Simulation summary

(11-20) hexagonal Ti3Fe2Ga3 surface (space group P-62m, no. 189), terminated by 2 Fe over Ti and, on the other side, terminated by 2 Ga over Ga by r²SCAN -> surface energy γ̄ (mean of top and bottom surfaces) 1.66 J m⁻², azimuthally averaged mean surface stress (tensile > 0) 2.3 N/m
Nb9PdAs7 (space group P-6), (11-20) surface, ending in As (out of 3 As) over 2 Nb and Nb2As3 and, on the other side, ending in Nb over 2 As (out of 3 As), Nb, 2 Nb and As by r²SCAN -> surface energy γ̄ (mean of top and bottom surfaces) 1.80 J m⁻², azimuthally averaged mean surface stress (tensile > 0) 0.3 N/m
(111) orthorhombic Ca2Pd2Si surface (space group Fdd2, no. 43), terminated by half a layer of CaPd over Ca by r²SCAN -> surface energy γ̄ (mean of top and bottom surfaces) 1.03 J m⁻², azimuthally averaged mean surface stress (tensile > 0) 1.2 N/m
(001) orthorhombic Zr3ZnO surface (space group Cmcm, no. 63), terminated by ZrZn over Zr and, on the other side, terminated by Zr over O by r²SCAN -> surface energy γ̄ (mean of top and bottom surfaces) 1.93 J m⁻², azimuthally averaged mean surface stress (tensile > 0) 2.9 N/m
(110) tetragonal Zr2Co2In surface (space group P4/mbm, no. 127), terminated by 2 In over Zr and, on the other side, terminated by Zr over Co by r²SCAN -> surface energy γ̄ (mean of top and bottom surfaces) 1.89 J m⁻², azimuthally averaged mean surface stress (tensile > 0) 1.4 N/m
(001) tetragonal Nb4NiP surface (space group P4/mcc, no. 124), terminated by NiP over 4 Nb and, on the other side, terminated by 4 Nb over NiP by r²SCAN -> surface energy γ̄ (mean of top and bottom surfaces) 2.46 J m⁻², azimuthally averaged mean surface stress (tensile > 0) 2.2 N/m
(011) orthorhombic YNiC2 surface (space group Amm2, no. 38), terminated by half a layer of Y over C and, on the other side, terminated by half a layer of Y over Ni by r²SCAN -> surface energy γ̄ (mean of top and bottom surfaces) 2.15 J m⁻², azimuthally averaged mean surface stress (tensile > 0) 0.1 N/m
BaMg12 (space group I4/mmm), (110) surface, ending in BaMg2 over 2 Mg and, on the other side, ending in 2 Mg over 2 Mg and 2 Mg by r²SCAN -> surface energy γ̄ (mean of top and bottom surfaces) 0.74 J m⁻², azimuthally averaged mean surface stress (tensile > 0) 0.5 N/m